Calculated properties

DFT-r2SCAN predicts that LiHgBiF6 in P3, No. 143 has a volume of the conventional unit cell (9 atoms) of 110.0 Å³.
DFT-PBE gives MgCdZn2Se4 in Pm a unit-cell volume of 206.6 Å³, a number of formula units Z of 1 and a volume per atom of 25.83 Å³.
r2SCAN+rVV10 predicts that sulfur(IV) oxide in Aea2, No. 41 has a cell volume V (Z = 4) of 203.5 Å³.
r2SCAN+U gives CrBrCl in I4_1md, No. 109 a volume of the unit cell (Z = 8) of 629.8 Å³ and a volume per atom of 26.24 Å³.
r2SCAN+rVV10 predicts that Ca5Sb2Te2 in Cmce has a volume of the conventional unit cell (Z = 4) of 1119 Å³ and a volume per atom of 31.08 Å³.
DFT-r2SCAN predicts that BiGaO3 in Cm, No. 8 has a cell volume of 130.3 Å³ and a number of atoms in the cell of 10.
DFT-r2SCAN predicts that FeRh4Ge2 in I4/mmm has a cell volume of 192.8 Å³, a number of formula units Z of 2 and a volume per atom of 13.77 Å³.
DFT-PBEsol predicts that TiVO4 in P2_1/m, No. 11 has a unit cell volume of 191.0 Å³ and a number of atoms in the cell of 12.
PET-OMat-S (machine-learned potential) gives CsPbBiCl6 in P312 a unit cell volume of 365.7 Å³ and a number of formula units Z of 1.
HSE06+D3 gives AuCl3 in P21/c a unit cell volume of 417.8 Å³ and a number of atoms in the cell of 16.
DFT-HSE06 gives FeRuGa6 in Pmn2_1, No. 31 a volume of the unit cell of 263.9 Å³ and a number of atoms in the cell of 16.
DFT-r2SCAN gives MgZnAs2 in Pca21 a unit cell volume of 331.2 Å³, a number of atoms in the cell of 16 and a volume per atom of 20.70 Å³.